Simulation summary

Task: estimate the r2SCAN shifted to the HSE06 gap result for Ca3TeO6 (R-3).
Answer: onset of direct absorption at 1 per μm 5.52 eV, calculated onset above band gap 0.56 eV, onset of direct absorption at 10 per μm 6.04 eV, direct absorption at 589 nm 0.00 per μm and efficiency of an ideal solar cell 0.5 μm thick by direct absorption 0.0 %

Q: What does r²SCAN give for Na3MnSb2Se6 (C2/m)?
A: The energy of formation is -0.81 eV/atom.